DFT results

LDA run on Sn4Si4C5Ge3 [P3m1] finished: conventional cell volume = 261.8 Å³, number of atoms in the cell = 16, volume per atom = 16.36 Å³
PBEsol run on Ti2N2O [Cmc21] finished: conventional cell volume = 325.4 Å³, number of formula units Z = 4, volume per atom = 16.27 Å³
r2SCAN+rVV10 run on RhIn2 [I4/mcm] finished: conventional cell volume (Z = 4) = 236.8 Å³, volume per atom = 19.73 Å³
mBEEF run on Ba2Mg3Si [R-3m] finished: conventional cell volume (hexagonal axes) = 530.7 Å³, number of formula units Z = 3, volume per atom = 29.49 Å³
HSE06 run on LaYSc2Sb2 [Imma] finished: conventional cell volume (Z = 4) = 648.0 Å³
r²SCAN run on Li2Fe2OSe3 [Pc] finished: conventional cell volume = 317.3 Å³, number of atoms in the cell = 16
PBEsol, at 300 K with vibrations, on the crystal relaxed again in that run on sodium [Im-3m] finished: conventional cell volume (2 atoms) = 76.66 Å³, volume per atom = 38.33 Å³
r2SCAN+U run on Zn2FeScO5 [C2/m] finished: conventional cell volume = 834.5 Å³, number of formula units Z = 8
r2SCAN+rVV10 run on Y2ScH3Te3 [P-62m] finished: conventional cell volume = 165.8 Å³, number of atoms in the cell = 9
rigid-ion Morse (force field) run on LiNbO3-type magnesium metastannate finished: conventional cell volume (hexagonal axes) = 336.7 Å³, number of formula units Z = 6, volume per atom = 11.22 Å³
PBEsol run on V4CoOs3 [Im-3m] finished: conventional cell volume (16 atoms) = 208.5 Å³
HISS run on SiGe7 [P-4m2] finished: conventional cell volume = 176.7 Å³, number of formula units Z = 1
PBE+U run on sodium chromate [Fd-3m] finished: conventional cell volume = 725.8 Å³, number of atoms in the cell = 56
PBEsol run on zincblende chromium(II) selenide finished: conventional cell volume = 187.0 Å³, number of formula units Z = 4, volume per atom = 23.38 Å³
r²SCAN run on Rb2Na2Cu2SbP [Pm] finished: conventional cell volume = 213.1 Å³, number of formula units Z = 1
MACE-MPA-0 (machine-learned potential) run on AuIn4 [Ccce] finished: conventional cell volume (20 atoms) = 513.4 Å³
MACE-MPA-0 (machine-learned potential) run on calcium titanate [R3c] finished: conventional cell volume (hexagonal axes, 30 atoms) = 351.8 Å³
CHGNet 0.3.0+D3(BJ) (machine-learned potential) run on Ca2CdTeO6 [R3] finished: conventional cell volume (hexagonal axes) = 400.1 Å³, number of atoms in the cell = 30
MS2 run on ScAu2 [I4/mmm] finished: conventional cell volume = 107.6 Å³, number of formula units Z = 2
MACE-MPA-0 (machine-learned potential) run on Ta2MnFe [P4/mmm] finished: conventional cell volume (Z = 1) = 57.07 Å³, volume per atom = 14.27 Å³
r2SCANh run on chalcopyrite ZnGeSb2 [I-42d] finished: conventional cell volume (Z = 4) = 452.6 Å³
PBE run on LuAgPF [R3m] finished: conventional cell volume (hexagonal axes, 12 atoms) = 204.4 Å³, volume per atom = 17.04 Å³
r2SCAN+rVV10 run on anti-CdCl2-type cesium oxide finished: conventional cell volume (hexagonal axes) = 287.2 Å³, number of formula units Z = 3
r²SCAN run on ordered Ba2.5Sr1.5Pt [Ibam] finished: conventional cell volume = 2032 Å³, number of atoms in the cell = 40
r²SCAN run on Cr2WMoO8 [P2] finished: conventional cell volume = 126.0 Å³, number of formula units Z = 1
r2SCAN+rVV10 run on ordered In0.5Ga2.5S4 [Cc] finished: conventional cell volume = 1270 Å³, number of atoms in the cell = 56, volume per atom = 22.67 Å³
MACE-MPA-0 (machine-learned potential) run on Co2Pt2Ni3Al7 [P4/mmm] finished: conventional cell volume (Z = 1) = 176.4 Å³
r²SCAN run on Cu14ZnAl [Amm2] finished: conventional cell volume (Z = 2) = 375.7 Å³
PBE+rVV10L run on Ge2N2O [Cmc21] finished: conventional cell volume (20 atoms) = 279.9 Å³
HSE06 run on PdAl3Bi3 [I4mm] finished: conventional cell volume = 314.3 Å³, number of atoms in the cell = 14
SevenNet-l3i5 (machine-learned potential) run on Ta3C2 [Cmcm] finished: conventional cell volume (Z = 4) = 252.8 Å³, volume per atom = 12.64 Å³
r2SCAN+rVV10 run on K3TaSe4 [Pmn21] finished: conventional cell volume = 601.9 Å³, number of formula units Z = 2